compound; symmetry; theory; result
RbHgF3; Pm-3m; DFT (PBE); "unit-cell volume 98.99 Å³; number of formula units Z 1"
Cs3P2Br9; P-3m1; DFT (r2SCAN); "cell volume V 480.5 Å³; number of atoms in the cell 14; volume per atom 34.32 Å³"
lithium copper fluoride LiCu2F4; P2_1/m; DFT (r2SCAN); "cell volume 155.5 Å³; number of atoms in the cell 14"
Ti2MoAu; Fm-3m; r2SCAN-L; "unit-cell volume 259.1 Å³; number of atoms in the cell 16"
Heusler Rh2MnSn; -; optB88-vdW; volume of the unit cell (Z = 4) 247.4 Å³
Ba2InSbSe5; Cmc2_1; r2SCAN+rVV10; "cell volume 1077 Å³; number of atoms in the cell 36"
Fe-Ag compound FeAg8; I4/mmm; EAM (force field); cell volume (18 atoms) 298.8 Å³
In6PAs2Sb3; P3m1; DFT (PBEsol); "unit cell volume 370.3 Å³; number of formula units Z 1"
Ag-Cu-Zn compound AgCuZn2; I4/mmm; r2SCAN-L; "conventional cell volume (Z = 2) 115.4 Å³; volume per atom 14.43 Å³"
AgAuZnGeSe4; I-4; DFT (LDA); unit cell volume (16 atoms) 374.2 Å³
Zr-Ta-Ir compound ZrTaIr6; P4/mmm; DFT (r2SCAN); "unit cell volume 121.0 Å³; number of atoms in the cell 8; volume per atom 15.13 Å³"
La-Lu-Bi compound LaLuBi2; P4/mmm; PET-OMat-S (machine-learned potential); "volume of the unit cell 135.4 Å³; number of atoms in the cell 4"
CaPbC4N4S4; C2; BEEF-vdW; cell volume (Z = 2) 548.4 Å³
CoAl2TeO8; Cmmm; PET-OMat-S (machine-learned potential); unit-cell volume (Z = 2) 233.9 Å³
hafnium cadmium nitride Hf3Cd2N2; R-3m; DFT (r2SCAN); unit cell volume (hexagonal axes, Z = 3) 332.2 Å³
Ba4Sr2N3H3; C2/m; DFT (PBEsol); "unit-cell volume 499.7 Å³; number of formula units Z 2"
Ta-W-Mo compound Ta3W2Mo; P4/mmm; MACE-MPA-0 (machine-learned potential); "unit cell volume (Z = 1) 102.1 Å³; volume per atom 17.02 Å³"
CaLaZn(PO4)F4; C2; DFT (r2SCAN); cell volume (Z = 2) 303.6 Å³
scandium titanium manganese silicide Sc2TiMnSi2; P-4m2; DFT (r2SCAN); "unit-cell volume 104.2 Å³; number of atoms in the cell 6"
titanium oxide TiO2; P6_222; DFT (PBEsol); volume of the unit cell (9 atoms) 176.7 Å³
Cu-Ti-Sn compound CuTiSn; P6_3mc; PET-OMat-S (machine-learned potential); unit-cell volume (6 atoms) 102.9 Å³
Sr2SiO4; I4/mmm; rigid-ion Morse (force field); "unit cell volume 174.8 Å³; number of atoms in the cell 14"
Ti-Nb-W-Al compound TiNbWAl9; Fmm2; PET-OMAD-S (machine-learned potential); "volume of the unit cell (Z = 4) 731.9 Å³; volume per atom 15.25 Å³"
Cu4Zn5Al; C2/m; DFT (r2SCAN); "unit cell volume 273.4 Å³; number of formula units Z 2"